Computed values

- (NH4)2CuBr4·2H2O [P4_2/mnm, tetragonal]: r²SCAN+rVV10 m*_DOS (electrons) 13 m_e, effective conduction band density of states (300 K) 1.1e+21 cm^-3, gap to the next-higher conduction band in the same spin channel 0.00 eV, energy of the opposite-spin conduction band minimum above the CBM 2.99 eV, effective mass of holes 1.6 m_e, density of states effective mass of holes 0.95 m_e
- MgAl2Se4 [P-42m]: r²SCAN+rVV10 m*_DOS (electrons) 0.26 m_e, effective conduction band density of states (300 K) 3.3e+18 cm^-3, energy separation between the two lowest conduction bands 0.14 eV, effective mass of holes 1.3 m_e, density of states effective mass of holes 5.2 m_e, effective density of states in the valence band at 300 K 3e+20 cm^-3
- PaK3S8 [I-42m, tetragonal]: r²SCAN+rVV10 m*_DOS (electrons) 18 m_e, effective conduction band density of states (300 K) 1.9e+21 cm^-3, energy separation between the two lowest conduction bands 0.00 eV, effective mass of holes 1.4 m_e, density of states effective mass of holes 2.2 m_e, effective density of states in the valence band at 300 K 8.2e+19 cm^-3
- NH4VBr3 [P6_3, hexagonal]: r²SCAN+U+rVV10 m*_DOS (electrons) 11 m_e, effective conduction band density of states (300 K) 9.4e+20 cm^-3, gap to the next-higher conduction band in the same spin channel 0.00 eV, effective mass of holes 6.9 m_e, density of states effective mass of holes 10 m_e, effective density of states in the valence band at 300 K 8.4e+20 cm^-3
- C12H8Br2CoN4 [P-1, triclinic]: r²SCAN+rVV10 m*_DOS (electrons) 11 m_e, effective conduction band density of states (300 K) 9.8e+20 cm^-3, gap to the next-higher conduction band in the same spin channel 0.28 eV, energy of the opposite-spin conduction band minimum above the CBM 0.04 eV, effective mass of holes 2.1 m_e, density of states effective mass of holes 3.3 m_e
- Sr3USc2P6 [C2/m]: r2SCAN meta-GGA m*_DOS (electrons) 7.1 m_e, effective conduction band density of states (300 K) 4.7e+20 cm^-3, energy separation between the two lowest conduction bands 0.09 eV, effective mass of holes 1.5 m_e, density of states effective mass of holes 3.9 m_e, effective density of states in the valence band at 300 K 2e+20 cm^-3
- Mn2NiAg2S6 [C2/m, monoclinic]: r2SCAN meta-GGA m*_DOS (electrons) 4.0 m_e, effective conduction band density of states (300 K) 2e+20 cm^-3, gap to the next-higher conduction band in the same spin channel 0.07 eV, effective mass of holes 1.5 m_e, density of states effective mass of holes 4.1 m_e, effective density of states in the valence band at 300 K 2.1e+20 cm^-3
- VUSr2S6 [P-1, triclinic]: r2SCAN meta-GGA m*_DOS (electrons) 2.7 m_e, effective conduction band density of states (300 K) 1.1e+20 cm^-3, gap to the next-higher conduction band in the same spin channel 0.57 eV, energy of the opposite-spin conduction band minimum above the CBM 0.92 eV, effective mass of holes 1.6 m_e, density of states effective mass of holes 1.3 m_e